First-principles data

MoTa2W3 in P2/m, No. 10 was studied in DFT-r2SCAN, where its resistivity at 300 K equals 5.2 μΩ cm.
Within DFT-PBEsol, Mg6Ag2Pd in P-3m1, No. 164 (on the lattice of Mg6Rh2Pd) is found to have a resistivity at 300 K of 4.1 μΩ cm.
Within DFT-r2SCAN, RuPdNi2Ge2 in P4mm, No. 99 is found to have a resistivity at 300 K of 67.2 μΩ cm.
Within DFT-r2SCAN, ScHf4Ag2B8 in P3m1, No. 156 is found to have a resistivity at 300 K of 25.3 μΩ cm.